compound; symmetry; system; method; remark; result
Y3LaO6; Ia-3; holes; HSE06 with spin–orbit coupling; -; "maximum PF/τ at 300 K 11 ×10¹⁰ W/(m K² s); maximum PF/τ at 600 K 15 ×10¹⁰ W/(m K² s); maximum PF/τ at 900 K 17 ×10¹⁰ W/(m K² s)"
C4H8N2O2Se; P-1; -; r²SCAN+D3(BJ); doubtful; harmonic mean of the directional hole effective masses 3.742 mₑ
FeSi3; P21/m; -; r2SCAN meta-GGA; -; "real part of the relative permittivity at 633 nm 16; optical dielectric constant (imaginary part, 633 nm) 20"
Cd4OS3; Pmn21; holes; r²SCAN with spin–orbit coupling; The undoped crystal's own electrons and holes change the coefficient by 10 μV/K or more up to 10¹⁸ per cm³ at 900 K, and the second set's often at heavier doping and lower temperature too. Those values hang on the gap, and on giving electrons and holes the same relaxation time. r2SCAN usually makes a gap too narrow. HSE06 gives these bands a gap of 1.77 eV; "thermopower at 300 K for a doping level of 1e+18 cm⁻³ 550 μV K⁻¹; thermopower at 300 K for a doping level of 1e+19 cm⁻³ 356 μV K⁻¹; thermopower at 300 K for a doping level of 1e+20 cm⁻³ 189 μV K⁻¹; thermopower at 300 K for a doping level of 1e+21 cm⁻³ 83 μV K⁻¹"
TiNiBi2O6; R3; -; r²SCAN+U; -; "Bi 6s PDOS per atom integrated over occupied states 1.8; occupied Bi 6s band centre relative to the VBM -8.33 eV; Bi 6p PDOS per atom integrated over occupied states 1.3; occupied Bi 6p band centre relative to the VBM -3.82 eV; Ni 3d PDOS per atom integrated over occupied states 8.2; occupied Ni 3d band centre relative to the VBM -2.69 eV"
Bi2PtPdSr; P2_1/m; -; r²SCAN+rVV10; -; D(E_F) 0.43 per eV per atom
BaSr(CN2)Cl2; Cm; -; HSE06 hybrid DFT; -; "calculated E_g^dir 5.56 eV; calculated energy gap including spin-orbit interaction 5.25 eV"
CrLuPoO6; P-31c; -; r2SCAN meta-GGA; -; Curie-Weiss temperature θ_CW -522 K
monoclinic Cu2GeS3; Cc; interstitial Ge, in the growth that favours it most; r²SCAN with HSE06 band edges; further charges may be stable; formation energy ΔE_f with the Fermi level at the center of the bandgap 3.15 eV
BeZnGe2N4; I-4; -; r2SCAN meta-GGA; -; "ρ 5.59 g/cm3; energy above the lowest-energy combination of other phases 38 meV atom⁻¹; E_coh 4.54 eV per atom"
Pd2Si; P-62m; Al substituting for Pd (11-fold site), 8.33% Al; r2SCAN meta-GGA; -; "lattice parameter a 6.792 Å; unit-cell parameter c 3.212 Å; average bond length at the dopant site (11 nearest neighbors) 2.716 Å; per-atom volume change ΔV/V_0 0.252 %"
Mn3GeC; I4/mcm; -; r2SCAN meta-GGA; -; "modulus of rigidity (G) 92.3 GPa; tensile modulus 228 GPa; Poisson's coefficient ν 0.23; ρ 7.12 g/cm3; bulk modulus 142 GPa; elastic anisotropy index Aᵁ 0.66"
Al4MgSr; P6/mmm; uniaxial strain ε = +1% along [11-20]; mBEEF; doubtful: the k-mesh, or the interpolation on it, may be too coarse; "energy difference ΔE with respect to the unstrained lattice -0.189 meV atom⁻¹; uniaxial stress σ (positive in tension) 0.251 GPa"
chalcopyrite ZnSiP2; I-42d; self-trapped electron; r2SCAN meta-GGA; no self-trapped carrier was found; energy gain of the trapped state over the delocalized state 0.00 eV
La2Pd2Si; C2/c; -; r2SCAN meta-GGA; -; "Pd NQCC (absolute value) 354 MHz; highest nuclear quadrupole resonance frequency of palladium 106 MHz; silicon electric field gradient (V_zz) 1.72 ×10²¹ V/m²; asymmetry parameter η of the Si EFG tensor 0.08"
SrGe2O5; P-1; 300 K; r2SCAN meta-GGA; -; "lattice heat conductivity 4.8 W m-1 K-1; κ_L (isotopically pure) 4.9 W m-1 K-1; lattice thermal conductivity at a grain size of 100 nm 3.6 W m-1 K-1; lattice heat diffusivity 1.9 mm²/s; volumetric heat capacity at constant volume 2.56 MJ/(m³ K); heat-capacity-weighted anharmonic phonon linewidth as a percentage of frequency 2.2"
Cr4CuGeS8; F-43m; -; r2SCAN meta-GGA; -; compression modulus 85 GPa
Al2AgLiSe4; I-4; -; DFT (PBEsol); -; "elastic constant C44 24.80 GPa; Poisson's ratio (Voigt–Reuss–Hill average) 0.337; v_L (polycrystal) 4.118 km s⁻¹; v_t (polycrystal) 2.040 km s⁻¹; Θ_D (elastic) 238.1 K"
C15 Cr2Zr; Fd-3m; -; vdW-DF3-opt2; -; local spin moment on Cr 0.00 μ_B
C12H24N6O6S4; P-1; -; r²SCAN+rVV10 shifted to the HSE06 gap; -; "a-axis refractive index at 589 nm 1.65; n(589 nm) nearly ⊥ ab 1.71; refractive index at 589 nm for light polarized at 29° to b 1.86"
SnCdSbP; Cc; holes; r²SCAN with spin–orbit coupling; The undoped crystal's own electrons and holes change the coefficient by 10 μV/K or more up to 10¹⁸ per cm³ at 600 K and up to 10¹⁹ at 900 K, and the second set's often at heavier doping and lower temperature too. Those values, of which some even have their sign reversed, hang on the gap, and on giving electrons and holes the same relaxation time. r2SCAN usually makes a gap too narrow. HSE06 gives these bands a gap of 0.56 eV; "thermopower at 600 K for a doping level of 1e+18 cm⁻³ 165 μV K⁻¹; thermopower at 600 K for a doping level of 1e+19 cm⁻³ 316 μV K⁻¹; thermopower at 600 K for a doping level of 1e+20 cm⁻³ 172 μV K⁻¹; thermopower at 600 K for a doping level of 1e+21 cm⁻³ 73 μV K⁻¹"
Fe3CrTa4; P4/mmm; -; r2SCAN meta-GGA; -; "modulus of rigidity (G) 88.3 GPa; tensile modulus 233 GPa; Poisson's coefficient ν 0.32; ρ 13.6 g/cm3; bulk modulus 213 GPa; elastic anisotropy index Aᵁ 0.11"
NaLiTa2O6; R3; R3 order with 50% unlike pairs; DFT-LDA; doubtful: it includes the strain energy of another functional's geometry; enthalpy of formation -2.8 eV per atom
YLaAs2Te2; P2_1/m; superlattice, 2/2 stacking; PET-MAD-S 1.6 (machine-learned potential); -; mean atomic volume 28 Å³/atom
SrAg2MnS4; I-42m; -; r²SCAN with spin–orbit coupling; -; "orbital contribution to the Ag magnetic moment with spins oriented along the c axis 0.026 μ_B; orbital contribution to the S magnetic moment with spins oriented along the c axis -0.003 μ_B; orbital moment μ_L of Ag for spins parallel to the a axis 0.009 μ_B; orbital moment μ_L of S for spins parallel to the a axis 0.000 μ_B"
Ga5PtPdBa; Imm2; -; r2SCAN meta-GGA; -; "perceptual lightness L* 84; color coordinate a* 0.00; b* (CIELAB color) 7; chroma C* 7"
CuSr; I4/mmm; -; vdW-DF-cx; -; calculated E_gap 0.0 eV
ZrSeS; Pmn21; -; r²SCAN+rVV10; -; "hole eff. mass (c direction) 0.46 mₑ; a-axis hole effective mass 0.61 mₑ; effective mass of holes in the b direction 1.1 mₑ"
Nd3S2Cl5; P2_1/c; -; r²SCAN+rVV10; 4f levels left out; "hull distance 0.0 meV atom⁻¹; ρ 4.48 g/cm3"
In7Cu2La3; R-3m; -; r2SCAN meta-GGA; -; "real part of the relative permittivity at 633 nm -4.2; optical dielectric constant (imaginary part, 633 nm) 28"
Zn2AuMgY4; R-3m; -; r2SCAN meta-GGA; -; D(E_F) 0.67 per eV per atom
ordered Mg0.4Hg0.2Zn0.4Se; R3m; uniaxial strain ε = +1% along [11-20]; PET-OMat-S+D3(BJ) (machine-learned potential); -; lowest zone-center optical phonon frequency (negative if imaginary) 19.70 cm-1